{"compound": "GeSc₄Te₇", "space_group": "P-3m1, no. 164", "method": "LDA", "unit cell volume (Z = 1) [Å³]": 331.2}
{"compound": "GeSb₄Se₇", "space_group": "P-3m1, no. 164", "method": "HSE06+D3", "unit cell volume [Å³]": 296.4, "number of atoms in the cell": 12, "volume per atom [Å³]": 24.70}
{"compound": "Bi₂Ge₂S₅", "space_group": "P2₁/m, no. 11", "method": "r2SCAN+rVV10", "unit cell volume [Å³]": 820.8, "number of atoms in the cell": 36}
{"compound": "C₁₂H₂₁N₂NaS", "space_group": "P-1, no. 2", "method": "r2SCAN+rVV10", "unit cell volume (Z = 2) [Å³]": 654.9, "volume per atom [Å³]": 8.850}
{"compound": "LiTh₂Si₂", "space_group": "P4/mbm, no. 127", "method": "r2SCAN", "unit cell volume [Å³]": 234.5, "number of formula units Z": 2}
{"compound": "LiAg₂AlF₆", "space_group": "Fm-3m, no. 225", "method": "MS0", "unit cell volume (Z = 4) [Å³]": 450.6, "volume per atom [Å³]": 11.26}
{"compound": "RbSO₂F", "space_group": "P2₁/m, no. 11", "method": "rev-vdW-DF2", "unit cell volume [Å³]": 190.5, "number of atoms in the cell": 10}
{"compound": "La₃PI₃", "space_group": "P-31m, no. 162", "method": "r2SCAN+rVV10", "unit cell volume [Å³]": 522.6, "number of formula units Z": 2}
{"compound": "Ta3Ir5", "space_group": "Pbam", "method": "SevenNet-0 (machine-learned potential)", "unit cell volume (Z = 2) [Å³]": 251.0}
{"compound": "monoclinic SrCrO₄", "method": "r2SCAN+rVV10", "unit cell volume (24 atoms) [Å³]": 337.0}
{"compound": "Al8As7Sb", "space_group": "I-42m", "method": "PBEsol", "unit cell volume [Å³]": 757.0, "number of formula units Z": 2, "volume per atom [Å³]": 23.66}
{"compound": "In2AsSb", "space_group": "F-43m", "method": "PET-OMat-S (machine-learned potential)", "unit cell volume [Å³]": 2118, "number of atoms in the cell": 64}